According to HSE06, rhombohedral MgGd3O (R-3m) has a largest local magnetic moment (spin contribution) of 7.112 μB.

According to HSE06, tetragonal Mn2AlGaN (P4/mmm) (on the lattice of Mn2RuGaN) has a largest local magnetic moment (spin contribution) of 3.569 μB.

According to PBEsol, cubic MnPtCuAl(110) (F-43m) (4.2 Å film) has a largest local magnetic moment (spin contribution) of 3.974 μB.

According to r²SCAN, cubic CoZn (Pm-3m) (remark: doubtful) has a largest local magnetic moment (spin contribution) of 1.231 μB.